At the r²SCAN+rVV10 level, tetragonal Cs$_{2}$AuIn$_{6}$ (space group I4/mmm) shows a cell volume (18 atoms) of 586.4 Å³ and a volume per atom of 32.58 Å³.
According to DFT (PBEsol), CuInSSe (space group R3m) has a volume of the unit cell (hexagonal axes) of 220.3 Å³ and a number of formula units Z of 3.
At the DFT (PBEsol) level, hexagonal Y$_{3}$AgAl$_{3}$Ge$_{2}$ (space group P$\bar{6}$2m) shows a conventional cell volume (9 atoms) of 178.8 Å³.
At the DFT (PBEsol) level, orthorhombic BaZrS$_{3}$ (barium zirconium trisulfide) (space group Cmmm) shows a volume of the conventional unit cell of 491.1 Å³ and a number of formula units Z of 4.
At the PET-OMat-S (machine-learned potential) level, rhombohedral CsLuSTe (space group R3m) shows a unit cell volume (hexagonal axes, Z = 3) of 397.0 Å³ and a volume per atom of 33.09 Å³.
At the r²SCAN+rVV10 level, KLiTlBr3 (space group P21/m) shows a unit cell volume of 406.3 Å³, a number of atoms in the cell of 12 and a volume per atom of 33.86 Å³.
At the optB88-vdW level, half-Heusler LiInGe shows a volume of the conventional unit cell of 267.6 Å³ and a number of atoms in the cell of 12.
At the r²SCAN+rVV10 level, trigonal NeIn (space group P$\bar{3}$m1) shows a volume of the unit cell (6 atoms) of 147.8 Å³.
According to r²SCANh, tetragonal Na3SbS4 (space group P-421c) has a unit cell volume of 372.3 Å³, a number of atoms in the cell of 16 and a volume per atom of 23.27 Å³.
At the SevenNet-l3i5+D3(BJ) (machine-learned potential) level, tetragonal SrCaO$_{2}$ (space group P4/mmm) shows a unit cell volume of 62.29 Å³, a number of formula units Z of 1 and a volume per atom of 15.57 Å³.
According to r²SCANh, tetragonal CaBe$_{15}$Si$_{16}$As$_{32}$ (space group I$\bar{4}$) has a cell volume V of 2470 Å³, a number of formula units Z of 2 and a volume per atom of 19.30 Å³.
According to DFT (PBEsol), tetragonal GaAl$_{4}$As$_{4}$Sb (space group I$\bar{4}$m2) has a unit cell volume of 479.9 Å³ and a number of atoms in the cell of 20.